Computed values

Ca6Rh2N (P2_1/c, no. 14) by DFT (r2SCAN) → plasma energy ħω_p 2.17 eV, Fermi velocity vF (rms) 3.38 ×10⁵ m/s, bulk resistivity × electron mean free path 37.7 ×10⁻¹⁶ Ω m², minimum unscreened plasma frequency 1.62 eV, ωp,max 2.58 eV, ρ0λ along the best axis 27.7 ×10⁻¹⁶ Ω m²
TaCoZn (Cmcm) by DFT (r2SCAN) → plasma energy ħω_p 4.01 eV, Fermi velocity vF (rms) 3.76 ×10⁵ m/s, bulk resistivity × electron mean free path 12.4 ×10⁻¹⁶ Ω m², minimum unscreened plasma frequency 3.87 eV, ωp,max 4.17 eV, ρ0λ along the best axis 11.3 ×10⁻¹⁶ Ω m²
Ca3Ta3MoN8 (R-3m) by DFT (r2SCAN) → plasma energy ħω_p 1.97 eV, Fermi velocity vF (rms) 2.84 ×10⁵ m/s, bulk resistivity × electron mean free path 39.4 ×10⁻¹⁶ Ω m², minimum unscreened plasma frequency 1.56 eV, ωp,max 2.15 eV, ρ0λ along the best axis 33.0 ×10⁻¹⁶ Ω m²
CaPt3Ge (P4mm) by DFT (r2SCAN) → plasma energy ħω_p 4.48 eV, Fermi velocity vF (rms) 7.73 ×10⁵ m/s, bulk resistivity × electron mean free path 19.8 ×10⁻¹⁶ Ω m², minimum unscreened plasma frequency 4.12 eV, ωp,max 5.13 eV, ρ0λ along the best axis 15.1 ×10⁻¹⁶ Ω m²
CaScGa3 (Cmcm, no. 63) by DFT (r2SCAN) → plasma energy ħω_p 3.41 eV, Fermi velocity vF (rms) 4.26 ×10⁵ m/s, bulk resistivity × electron mean free path 19.5 ×10⁻¹⁶ Ω m², minimum unscreened plasma frequency 2.09 eV, ωp,max 4.77 eV, ρ0λ along the best axis 10.7 ×10⁻¹⁶ Ω m²
Ho2Rh3Sn5 (Cmc2_1, no. 36) by DFT (r2SCAN) → plasma energy ħω_p 3.22 eV, Fermi velocity vF (rms) 4.55 ×10⁵ m/s, bulk resistivity × electron mean free path 23.0 ×10⁻¹⁶ Ω m², minimum unscreened plasma frequency 1.43 eV, ωp,max 4.88 eV, ρ0λ along the best axis 10.6 ×10⁻¹⁶ Ω m²
AgTe3 (I4/mmm, no. 139) by r²SCAN+rVV10 → plasma energy ħω_p 6.33 eV, Fermi velocity vF (rms) 9.99 ×10⁵ m/s, bulk resistivity × electron mean free path 14.3 ×10⁻¹⁶ Ω m², minimum unscreened plasma frequency 3.59 eV, ωp,max 7.33 eV, ρ0λ along the best axis 11.3 ×10⁻¹⁶ Ω m²
Ba6AuN3 (P21/m) by r²SCAN+rVV10 → plasma energy ħω_p 1.23 eV, Fermi velocity vF (rms) 2.35 ×10⁵ m/s, bulk resistivity × electron mean free path 83.2 ×10⁻¹⁶ Ω m², minimum unscreened plasma frequency 0.58 eV, ωp,max 1.86 eV, ρ0λ along the best axis 39.0 ×10⁻¹⁶ Ω m²
Ni6CuGa5 (Cmmm) by DFT (r2SCAN) → plasma energy ħω_p 6.10 eV, Fermi velocity vF (rms) 5.88 ×10⁵ m/s, bulk resistivity × electron mean free path 8.05 ×10⁻¹⁶ Ω m², minimum unscreened plasma frequency 5.79 eV, ωp,max 6.57 eV, ρ0λ along the best axis 7.66 ×10⁻¹⁶ Ω m²
EuMnOTe2 (C2/m) by DFT (r2SCAN) → plasma energy ħω_p 1.74 eV, Fermi velocity vF (rms) 1.67 ×10⁵ m/s, bulk resistivity × electron mean free path 36.8 ×10⁻¹⁶ Ω m², minimum unscreened plasma frequency 1.34 eV, ωp,max 2.09 eV, ρ0λ along the best axis 29.6 ×10⁻¹⁶ Ω m²
Sr3Pt8Ag (R3m, no. 160) by DFT (r2SCAN) → plasma energy ħω_p 4.27 eV, Fermi velocity vF (rms) 4.85 ×10⁵ m/s, bulk resistivity × electron mean free path 14.4 ×10⁻¹⁶ Ω m², minimum unscreened plasma frequency 4.23 eV, ωp,max 4.34 eV, ρ0λ along the best axis 13.2 ×10⁻¹⁶ Ω m²
Sc3RuZn2 (Cmmm, no. 65) by DFT (r2SCAN) → plasma energy ħω_p 3.51 eV, Fermi velocity vF (rms) 4.47 ×10⁵ m/s, bulk resistivity × electron mean free path 19.2 ×10⁻¹⁶ Ω m², minimum unscreened plasma frequency 2.51 eV, ωp,max 4.32 eV, ρ0λ along the best axis 13.8 ×10⁻¹⁶ Ω m²
Pd2Au3Ga2 (C2/m, no. 12) by DFT (r2SCAN) → plasma energy ħω_p 6.68 eV, Fermi velocity vF (rms) 9.92 ×10⁵ m/s, bulk resistivity × electron mean free path 11.3 ×10⁻¹⁶ Ω m², minimum unscreened plasma frequency 5.30 eV, ωp,max 7.52 eV, ρ0λ along the best axis 9.36 ×10⁻¹⁶ Ω m²
Ca6Rh2Pt (Immm, no. 71) by DFT (r2SCAN) → plasma energy ħω_p 2.39 eV, Fermi velocity vF (rms) 3.17 ×10⁵ m/s, bulk resistivity × electron mean free path 29.5 ×10⁻¹⁶ Ω m², minimum unscreened plasma frequency 2.37 eV, ωp,max 2.41 eV, ρ0λ along the best axis 29.0 ×10⁻¹⁶ Ω m²
CaPd (Cmcm) by DFT (r2SCAN) → plasma energy ħω_p 3.07 eV, Fermi velocity vF (rms) 5.29 ×10⁵ m/s, bulk resistivity × electron mean free path 31.7 ×10⁻¹⁶ Ω m², minimum unscreened plasma frequency 2.62 eV, ωp,max 3.57 eV, ρ0λ along the best axis 24.5 ×10⁻¹⁶ Ω m²
Mg2Ag6Sn (C2/m, no. 12) by DFT (r2SCAN) → plasma energy ħω_p 6.32 eV, Fermi velocity vF (rms) 10.7 ×10⁵ m/s, bulk resistivity × electron mean free path 13.5 ×10⁻¹⁶ Ω m², minimum unscreened plasma frequency 6.02 eV, ωp,max 6.68 eV, ρ0λ along the best axis 12.7 ×10⁻¹⁶ Ω m²